{"compound": "orthorhombic BaSrSiO4", "space_group": "No. 19", "method": "r2SCAN", "maximum phonon frequency [cm⁻¹]": 1005, "frequency of the uppermost LO branch as q → 0 [cm⁻¹]": 1005, "first moment of the normalized phonon density of states [cm⁻¹]": 363, "Debye temperature θD from the average phonon frequency [K]": 696, "maximum phonon gap [cm⁻¹]": 291, "E_ZPE [meV atom⁻¹]": 67.5}
{"compound": "hexagonal SrCu3S3", "space_group": "No. 176", "method": "r2SCAN", "ħω_p [eV]": 2.13, "r.m.s. Fermi speed [×10⁵ m/s]": 3.34, "product of resistivity and mean free path [×10⁻¹⁶ Ω m²]": 37.3, "min. plasma freq. [eV]": 0.68, "highest plasma frequency ωp in any direction [eV]": 3.57, "resistivity × MFP along the best axis [×10⁻¹⁶ Ω m²]": 13.5}
{"compound": "monoclinic Cd2MnI5Cl", "space_group": "No. 8", "method": "optB86b-vdW", "max. atomic spin moment ms [Bohr magnetons]": 4.353}
{"compound": "rhombohedral SrCuF6", "space_group": "No. 166", "method": "r2SCAN", "bulk-to-shear modulus ratio": 3.57, "longitudinal elastic wave velocity (vl) [km/s]": 4.52, "transverse speed of sound [km/s]": 2.04, "Debye-averaged speed of sound [km/s]": 2.30, "Debye temperature (ΘD) [K]": 297, "κph,min [W/(m K)]": 0.90}
{"compound": "tetragonal Cu2ZnGeSe4", "space_group": "No. 82", "system": "positive charge carriers (holes)", "method": "r2SCAN with spin–orbit coupling", "remark": "The undoped crystal's own electrons and holes change the coefficient by 10 μV/K or more up to 10¹⁹ per cm³ at 600 K and up to 10²⁰ at 900 K, and the second set's often at heavier doping and lower temperature too. Those values, of which some even have their sign reversed, hang on the gap, and on giving electrons and holes the same relaxation time. r2SCAN usually makes a gap too narrow. HSE06 gives these bands a gap of 0.99 eV", "Seebeck coefficient (1e+18 cm⁻³ doping, 300 K) [μV/K]": 478, "Seebeck coefficient (1e+19 cm⁻³ doping, 300 K) [μV/K]": 295, "Seebeck coefficient (1e+20 cm⁻³ doping, 300 K) [μV/K]": 152, "Seebeck coefficient (1e+21 cm⁻³ doping, 300 K) [μV/K]": 64}
{"compound": "trigonal Li2Sn(BO3)2", "space_group": "No. 147", "method": "r2SCAN+rVV10", "energy per unit area required to peel a layer from the bulk [meV/Å^2]": 16.2, "E_exfol/atom [meV atom⁻¹]": 30, "interlayer binding energy for an energetically more favourable stacking [meV/Å^2]": 39.5}
{"compound": "orthorhombic Pr2Ni2I", "space_group": "No. 63", "method": "r2SCAN+rVV10", "incompressibility K [GPa]": 57.4}
{"compound": "byströmite (MgSb2O6)", "system": "(101) surface, terminated by half a layer of O, with half a layer of Mg, half a layer of O and O beneath", "method": "r2SCAN", "tensile surface stress τ averaged over in-plane directions [N/m]": 0.2}
{"compound": "triclinic C16H12MnN2O4", "space_group": "No. 2", "method": "r2SCAN+rVV10", "TN [K]": 3.9, "magnetic ordering temperature in the mean-field approximation [K]": 23, "paramagnetic Curie temperature θp [K]": -22, "magnon bandwidth W [meV]": 2.5, "maximum magnon velocity v_max [km/s]": 1.8}
{"compound": "monoclinic Ag13Al5", "space_group": "No. 6", "method": "r2SCAN", "worst-axis ρ0λ [×10⁻¹⁶ Ω m²]": 16.5}
{"compound": "double perovskite Ba2NiWO6", "method": "r2SCAN+U", "absolute value of the spin moment μS at the Ni site (SOC included) [Bohr magnetons]": 1.73}
{"compound": "tetragonal AgInSnS4", "space_group": "No. 91", "method": "r2SCAN", "shear modulus of elasticity [GPa]": 24, "modulus of elasticity in tension [GPa]": 65}
{"compound": "CoFeAlS4", "space_group": "P4122", "method": "r2SCAN", "distance to the convex hull [meV atom⁻¹]": 15, "cohesive energy (E_coh) [eV/atom]": 4.33, "theoretical density [g/cc]": 3.85}
{"compound": "PrSiP3", "space_group": "Pna21", "system": "(110) surface, ending in half a plane of P over SiP, Pr, Pr, P, SiP (out of SiP2) and P, from the bulk band edges", "method": "HSE06", "remark": "4f levels left out", "E_vac − E_CBM [eV]": 3.6}
{"compound": "monoclinic C10H14O2", "space_group": "No. 14", "method": "r2SCAN+rVV10", "average Bader volume of C [Å3]": 9.7, "average Bader volume of H [Å3]": 6.5, "average Bader volume of O [Å3]": 13.4}
{"compound": "monoclinic WSi2O6", "space_group": "No. 15", "method": "r2SCAN+U and HSE06", "highest polar LO phonon frequency [cm⁻¹]": 1217}
{"compound": "W7MoSe16", "space_group": "P-6m2", "system": "interstitial W, in the growth that favours it most", "method": "r2SCAN+rVV10 with HSE06 band edges", "defect formation energy ΔHD,q (q = -2, EF = EV) [eV]": 8.54}
{"compound": "rhombohedral Ag3Al", "space_group": "No. 146", "system": "(11-23) surface", "method": "r2SCAN", "surface energy [J m⁻²]": 1.2}
{"compound": "monoclinic NaSrBiSe3", "space_group": "No. 11", "method": "r2SCAN+rVV10", "formation energy from the elements [eV/atom]": -1.3}
{"compound": "Y40O60 glass", "system": "tungsten-on-yttrium substitution", "method": "HSE06", "remark": "this method failed its lab check; a learned potential made the glass", "CTL standard deviation across sites, (+3/+2), relative to E_VBM [eV]": 0.30, "CTL standard deviation across sites, (+2/+1), relative to E_VBM [eV]": 0.26, "CTL standard deviation across sites, (+1/0), relative to E_VBM [eV]": 0.37, "CTL standard deviation across sites, (0/-1), relative to E_VBM [eV]": 0.36, "CTL standard deviation across sites, (+2/0), relative to E_VBM [eV]": 0.14, "CTL standard deviation across sites, (+1/-1), relative to E_VBM [eV]": 0.19}
{"compound": "trigonal LaHfSbO6", "space_group": "No. 149", "system": "at 300 kelvin", "method": "r2SCAN", "frequency below which phonons contribute 50% of κL [cm⁻¹]": 58, "frequency below which phonons contribute 90% of κL [cm⁻¹]": 161}
{"compound": "monoclinic YAu3Al3", "space_group": "No. 11", "method": "r2SCAN", "volume-specific absorption cross-section σ_abs/V of a small sphere in H₂O (400–700 nm) [μm²/μm³]": 15, "volume-specific absorption cross-section σ_abs/V of a small sphere in H₂O (700–1350 nm) [μm²/μm³]": 5.5}
{"compound": "rhombohedral Cd2Ga3CrO8", "space_group": "No. 166", "method": "r2SCAN+U", "TN [K]": 3.2, "magnetic ordering temperature in the mean-field approximation [K]": 5.3, "paramagnetic Curie temperature θp [K]": -8.6, "magnon bandwidth W [meV]": 1.2, "maximum magnon velocity v_max [km/s]": 0.91, "magnon velocity (minimum) [km/s]": 0.24}
{"compound": "monoclinic LaCrOSe2", "space_group": "No. 12", "method": "HSE06", "calculated Eg [eV]": 0.2}